Calculated properties

At the r2SCAN level, Y2Pd3Al5 (Cmc21) shows an average Bader volume of Y of 15.3 Å^3, an average Bader volume of Pd of 30.2 Å^3 and an average Bader volume of Al of 12.0 Å^3.

According to r2SCAN+rVV10, Rb4Ac3NpTe8 (R-3m) has an average Bader volume of Rb of 30.5 Å^3, an average Bader volume of Ac of 27.7 Å^3, an average Bader volume of Np of 25.0 Å^3 and an average Bader volume of Te of 55.1 Å^3.